Calculated properties

Q: What does MACE-MPA-0 (machine-learned potential) give for TaRhPtMn (I-4m2)?
A: The cell volume (Z = 2) is 122.0 Å³.

Q: What does DFT (PBEsol) give for Rb₂Cs₂TeSe (P2₁/m) (remark: doubtful: it relaxed to a cell whose proportions differ from the given one's by over 8%)?
A: The cell volume is 584.7 Å³ and the number of formula units Z is 2.